Experimental results

## I (mean value, about room temperature to 100 C)
Lab-measured results
heat capacity: 3.45 k_B per atom

## I (mean over range, 273 to 373 K)
Lab-measured results
heat capacity: 3.36 k_B per atom